First-principles data

compound  space group  case  functional  remark  result  measured
lammerite-β (copper(II) arsenate)  -  -  r²SCAN  -  energy above the convex hull 6 meV per atom; cohesive energy of the solid 4.16 eV per atom; calculated density 5.03 g cm⁻³  Cu3(AsO4)2 (lammerite, P21/c): density = 5.263 g/cm³ (X-ray density from cell)
monoclinic Hg2Ge2PAs3  C2  C2 configuration, 42% heteroatomic pairs  mBEEF  -  calculated electronic band gap 0.00 eV  -
orthorhombic UMoC2 (001)  Pnma  5.5 Å thick film  LDA (VWN)  -  electronic density of states near the Fermi level (within about 0.2 eV) 1.323 states/eV per atom  -
SrTl(111)/rhombohedral Ga2O3(0001) junction  -  -  r²SCAN+rVV10  this method failed a lab check: work of separation  work of separation 1.84 J/m2  -
B2 PdAl  -  -  HISS  -  electronic density of states near the Fermi level (within about 0.2 eV) 0.244 states/eV per atom; avg. Fermi velocity vF 13.45 10⁵ m/s  -
tetragonal Y2Pt9Ge  P4/mmm  -  r²SCAN  -  real relative permittivity (n² − k²) at 633 nm 10; ε″(633 nm) 27  -
trigonal PrHIBr  P-3m1  -  HSE06  4f levels left out  calculated minimum direct band gap 4.19 eV; calculated band-gap energy (incl. SOC) 3.86 eV; calculated direct gap Eg,dir with spin-orbit coupling included 4.01 eV  -
monoclinic Ba4Au2AsP  P2/m  -  r²SCAN + SOC  The undoped crystal's own electrons and holes change the coefficient by 10 μV/K or more up to 10¹⁹ per cm³ at 600 K and up to 10²⁰ at 900 K, and the second set's often at heavier doping and lower temperature too. Those values, of which some even have their sign reversed, hang on the gap, and on giving electrons and holes the same relaxation time. r2SCAN usually makes a gap too narrow. HSE06 gives these bands a gap of 0.93 eV  thermoelectric power of the undoped crystal along its lowest-resistivity direction at 600 K -585 μV/K; thermoelectric power of the undoped crystal along its lowest-resistivity direction at 900 K -414 μV/K; intrinsic thermopower along the second most conductive direction at 600 K -528 μV/K; intrinsic thermopower along the second most conductive direction at 900 K -392 μV/K; Seebeck coefficient S of the undoped material at 600 K along the principal axis of lowest conductivity -556 μV/K; Seebeck coefficient S of the undoped material at 900 K along the principal axis of lowest conductivity -379 μV/K  -
cubic CaRh3O4  Pm-3n  -  r²SCAN  -  μ0M 0.14 T; electron spin polarisation at εF -56 %  -
CaNi2InZn2  P-3m1  -  HSE03  -  mean atomic volume 17.9 Å^3/atom  -
Ca2NiPd3As4  P-4m2  -  r²SCAN  -  number of 4p electrons per arsenic atom in filled states 3.8; barycentre of the filled part of the As 4p band referenced to the Fermi energy -3.83 eV  -
orthorhombic Ca3Cu2Ga2  Pbcm  -  r²SCAN  -  heat of formation -0.37 eV per atom  -
orthorhombic Y2Te2Se  Ibam  -  r²SCAN+rVV10  -  incompressibility K 53.6 GPa  -
rhombohedral Pd3Si2  R-3m  (0001) in-plane biaxial strain of +2.4%, no out-of-plane cell relaxation  MACE-MPA-0 (machine-learned potential)  -  softest optical mode frequency at q = 0 (negative if unstable) 48.06 1/cm  -
PdTe3Se2  P2/m  -  GGA-PBEsol  -  bulk modulus B 46 GPa  -
FeSi-type chromium monosilicide  -  -  GGA-PBE  -  heat of formation -0.28 eV per atom  formation enthalpy = -60.4 kJ/mol (298 K)
orthorhombic Sr2Ir5Si4  Fmmm  -  r²SCAN  -  modulus of rigidity (G) 71.9 GPa; E 185 GPa; Poisson ratio (ν) 0.29; calculated density 10.5 g cm⁻³; incompressibility K 144 GPa; elastic anisotropy index Aᵁ 0.64  -
tetragonal RbNa2PS4  P-42_1c  -  HSE06  -  calculated electronic band gap 3.60 eV  -
tetragonal Ni3PtSi2 (100)  P4mm  top layer Ni2Si, then NiPtSi  r²SCAN  -  WF 4.75 eV  -
Cr2S2BrCl  Pmm2  -  r²SCAN+rVV10  -  conduction-band mass along the layers 0.42 m0; electron effective mass for density of states calculations 3.8 m0; effective density of states at the conduction band edge at 300 K 1.9e+20 cm^-3; spacing of the two lowest conduction bands in the spin channel of the CBM 0.02 eV; energy of the opposite-spin conduction band minimum above the CBM 1.01 eV; mh 0.98 m0  -
a-Ge5Sb13Te76S6  -  -  r²SCAN+rVV10  a learned potential made the glass  mass density (ρ) 5.61 g cm⁻³  -
1L-HfSe2 in contact with Td-WTe2  -  -  r²SCAN+rVV10  -  unrelaxed W_sep 0.252 J/m2; monolayer–substrate separation 3.43 Å; WF of the contact 4.52 eV; sheet-induced vacuum level shift 0.474 eV  -
CaLa2Ag3  P4/mmm  (100) surface, ending in 3 Ag over CaLa2  r²SCAN  -  WF 3.95 eV  -
monoclinic C12H8CdI2N2  C2/c  -  r²SCAN + SOC  -  valence-band spin splitting 0.00 meV; valence-band spin-splitting strength αv 0.00 eV Å; spin splitting of the conduction band 0.00 meV; conduction-band spin-splitting coefficient α 0.00 eV Å  -
beta-NaFeO2-type cadmium germanium nitride  -  -  r²SCAN  signs depend on the cell's orientation  electronic EO coefficient r13^el -0.04 pm/V; electronic EO coefficient r42^el 0.51 pm/V; electronic EO coefficient r51^el -0.04 pm/V; electronic EO coefficient r33^el -0.41 pm/V; electronic EO coefficient r23^el 0.51 pm/V  -
orthorhombic ZnRuO4  Cmmm  -  r²SCAN+rVV10  -  heat of formation -1.14 eV per atom  -
monoclinic RbYBe2F8  C2/m  -  r²SCAN  -  heat of formation -3.73 eV per atom  -
orthorhombic silicon monoselenide  Cmc2_1  -  r²SCAN and r²SCAN+rVV10  signs depend on the cell's orientation  r33^ion 25.8 pm/V; r23^ion 4.18 pm/V; r51^ion -0.17 pm/V; r13^ion -0.38 pm/V; r42^ion 0.24 pm/V  -
trigonal Mg2CdZn3Te6  P3m1  +2.4% (0001) biaxial strain  r²SCAN  -  softest optical mode frequency at q = 0 (negative if unstable) 22.61 1/cm; average electronic part of the relative permittivity 6.779; directionally averaged long-wavelength refractive index 2.604  -
orthorhombic VNb6Au  Amm2  -  PET-MAD-S 1.6 (machine-learned potential)  -  heat of formation -0.04 eV per atom  -
Dy6IrO12  R-3  -  Meep, on r²SCAN with the gap of HSE06  -  polarization extinction ratio (PER) of the wire grid at 248 nm 1.4 dB; wire-grid transmission for the passed polarisation at 248 nm 94 %  -
monoclinic NaTl3Cl6  P2_1/c  -  r²SCAN+rVV10 shifted to the HSE06 gap  -  long-wavelength index of refraction 1.97; optical permittivity ε_opt 3.86; refractive index at a wavelength of 589 nm 2.04; birefringence Δn at long wavelengths 0.006; birefringence (λ = 589 nm) 0.010; Vd 16  -